Calculated properties

compound; symmetry; system; theory; remark; result
TiNb4; R-3m, no. 166; -; r2SCAN; -; density of states within about 0.2 eV of the Fermi level 1.405 states/eV per atom
CuMg(SO4)2; P21/c, no. 14; -; r²SCAN+U; -; "energy above hull 0.0 meV/atom; density 3.36 g/cm³"
SrPdTeO6; P312, no. 149; -; r2SCAN; -; isochoric specific heat at 298 K 0.396 J/(g K)
OsCl3 (osmium trichloride); R-3m, no. 166; -; r²SCAN+rVV10; -; "electrons per atom (filled shells, Os 5d) 6.3; band centre from the valence band top (filled shells, Os 5d) -3.91 eV; electrons per atom (filled shells, Cl 3p) 5.3; band centre from the valence band top (filled shells, Cl 3p) -3.93 eV"
VF3 (vanadium(III) fluoride); C2/c, no. 15; -; r²SCAN+U; -; "field gradient Vzz (V) -8.10 ×10²¹ V/m²; field gradient's asymmetry (V) 0.27; quadrupole coupling size (V) 10.2 MHz; highest NQR line (V) 2.17 MHz"
SrMgAlNbO6; F-43m, no. 216; -; DD-RSH-CAM; -; "onset of strong absorption (10 per μm) 5.679 eV; reflectance at 589 nm 11.34 %; refractive index at 589 nm 2.015; extinction coefficient at 589 nm 0.000; refractive index at 193 nm 3.139; extinction coefficient at 193 nm 1.177"
TiCuP2; P4/nmm, no. 129; -; r2SCAN; -; "field gradient Vzz (Ti) -0.21 ×10²¹ V/m²; field gradient's asymmetry (Ti) 0.00; quadrupole coupling size (Ti) 1.24 MHz; highest NQR line (Ti) 0.265 MHz; field gradient Vzz (Cu) 1.04 ×10²¹ V/m²; field gradient's asymmetry (Cu) 0.00"
Sr3RhCu; P21/m; -; r2SCAN; -; "elastic constant (C44) 21.9 GPa; elastic constant (C55) 6.9 GPa; elastic constant (C66) 13.3 GPa; elastic constant (C15) 10.4 GPa; elastic constant (C25) -3.5 GPa; elastic constant (C35) 0.0 GPa"
Al7N3Sb4; R3, no. 146; cell parameters taken from Ga7N3Sb4; r2SCAN; -; lowest optical phonon at the zone centre (negative if imaginary) 86.19 cm⁻¹
CoFe(PO4)2; P21/m, no. 11; -; r²SCAN+U; -; "gap slope with pressure 9.7 meV/GPa; calculated gap slope with log volume -0.58 eV; calculated least direct gap slope with log volume -0.58 eV; log moment slope with log volume 0.04; hydrostatic bulk modulus 60.2 GPa"
CrFeGe2; P21, no. 4; -; r2SCAN; -; "mean Bader basin volume (Cr) 10.9 Å³; mean Bader basin volume (Fe) 11.8 Å³; mean Bader basin volume (Ge) 15.6 Å³"
Gd2Ru4Ge5; Cmcm, no. 63; -; PBE+U; -; net moment 0.00 μB/atom
β-strontium orthosilicate; -; -; r2SCAN; -; "electron Frohlich coupling 2.74; electron polaron binding 146 meV; electron polaron mass 0.78 m_e; mean longitudinal polar phonon 51 meV"
Sc2CuAgSn2; P3m1, no. 156; -; r2SCAN; -; "absorption of a small sphere in water (400 to 700 nm) 13 μm²/μm³; absorption of a small sphere in water (700 to 1350 nm) 3.0 μm²/μm³"
Ca8Bi5S; I-4, no. 82; -; r²SCAN+rVV10; -; "plasma frequency 1.62 eV; rms Fermi velocity 2.55 ×10⁵ m/s; resistivity times mean free path 52.4 ×10⁻¹⁶ Ω m²; lowest plasma frequency 1.61 eV; highest plasma frequency 1.62 eV; resistivity times mean free path along best axis 51.5 ×10⁻¹⁶ Ω m²"
HgCdS2; Pna21; Li on Hg's site; HSE06; -; "transition level above valence band (+1/-1) 0.29 eV; transition level below conduction band (+1/-1) 1.03 eV"
Y2ScZr3N6; C2/m, no. 12; (010) surface, d_slab = 9.8 Å; LDA; -; density of states within about 0.2 eV of the Fermi level 0.445 states/eV per atom
C8H2O4Cl4; P21/c, no. 14; -; r²SCAN+rVV10; -; "energy above hull 144 meV/atom; cohesive energy 5.11 eV/atom; density 2.08 g/cm³"
MgV4O10; P-1, no. 2; (001) surface, a half layer of Mg termination above O; r²SCAN+U; -; surface energy 0.83 J/m2
Hf2Rh3Zn; P-3m1, no. 164; -; r2SCAN; -; "states at the Fermi level per eV per atom of its element (Hf 5d) 0.55; states at the Fermi level per eV per atom of its element (Rh 4d) 0.64; states at the Fermi level per eV per atom of its element (Zn 3d) 0.007"
Cu3Fe2(SeO3)6; P21/c, no. 14; -; r²SCAN+U; -; "electrons per atom (filled shells, O 2p) 5.0; band centre from the valence band top (filled shells, O 2p) -3.04 eV"
CaCuSb; P63/mmc; -; r2SCAN; -; "nearest neighbours (Cu–Sb) 2.56 Å; nearest neighbours (Ca–Cu) 3.29 Å"
TmNbO4; C2/c; electrons; r²SCAN + spin-orbit coupling; -; "highest power factor over relaxation time (300 K) 18 ×10¹⁰ W/(m K² s); highest power factor over relaxation time (600 K) 36 ×10¹⁰ W/(m K² s); highest power factor over relaxation time (900 K) 40 ×10¹⁰ W/(m K² s)"
TlVO(SO4)2; P212121; F on O's site, site 4a at 0.21 0.23 0.62; r²SCAN with HSE06 band edges; further charges may be stable; "zero phonon line (hole capture at charge 0) 1.65 eV; relaxation energy (hole capture at charge 0) 0.79 eV; mean phonon energy (hole capture at charge 0) 85 meV; classical barrier to nonradiative capture (hole capture at charge 0) 0.24 eV; emission peak if radiative (hole capture at charge 0) 0.86 eV; emission width at 300 K (hole capture at charge 0) 0.63 eV"